Ir2Rh (Immm) / DFT-PBEsol / unit cell volume: 83.08 Å³ / number of formula units Z: 2 / volume per atom: 13.85 Å³
CoAu₅ (P4/mmm) / OFR2 / unit cell volume: 97.13 Å³ / number of formula units Z: 1
Fe₃Al₂O₂N (I4̄m2) / DFT-r2SCAN / cell volume (Z = 2): 180.6 Å³
LaMoN₃ (C2/c) / DFT-r2SCAN / unit cell volume (40 atoms): 653.6 Å³
ordered Si₀.₅Sn₀.₂₅Ge₀.₂₅ (P4̄m2) / PW91 / cell volume V (4 atoms): 99.45 Å³
SrPdTeO₆ (P312) / DFT-HSE06 / unit cell volume (9 atoms): 125.7 Å³
ordered K₀.₂₅Na₀.₇₅PtAsS₂ (P1) / rev-vdW-DF2 / unit cell volume: 449.0 Å³ / number of atoms in the cell: 20
CuAl2-type In2Cu (I4/mcm) / vdW-DF-cx / unit cell volume: 232.8 Å³ / number of atoms in the cell: 12
MnCrTe2 (P-3m1) / r²SCAN+rVV10 / cell volume (Z = 1): 94.28 Å³
NaCuH₂S₂ (C2) / DFT-PBE / unit cell volume (Z = 2): 252.2 Å³
ordered ZnSe₀.₂S₀.₈ (I4̄) / HSEsol / unit cell volume (20 atoms): 397.2 Å³ / volume per atom: 19.86 Å³
InAl₃P₃Sb (Pmm2) / DFT-r2SCAN / cell volume: 190.4 Å³ / number of formula units Z: 1